DFT results

Within r2SCAN meta-GGA, BaCu$_{4}$TiO$_{17}$P$_{4}$ (P42$_{1}$2) (T = 300 K) is found to have a lattice thermal conductivity κ$_{L}$ in the a direction of 3.0 W m-1 K-1, a lattice thermal conductivity along [010] of 3.0 W m-1 K-1 and a c-axis phonon thermal conductivity k$_{ph}$ of 2.0 W m-1 K-1.

CoZn$_{2}$O$_{4}$ (P4$_{1}$22) (T = 300 K) was studied in r2SCAN+U, where its phononic part of the thermal conductivity equals 13 W m-1 K-1, its κ$_{L}$ (isotopically pure) equals 13 W m-1 K-1, its lattice thermal conductivity at a grain size of 100 nm equals 5.3 W m-1 K-1, its phonon thermal diffusivity D$_{ph}$ equals 4.1 mm²/s, its C$_{V}$/V equals 3.13 MJ/(m³ K) and its heat-capacity-weighted anharmonic linewidth (% of frequency) equals 1.7.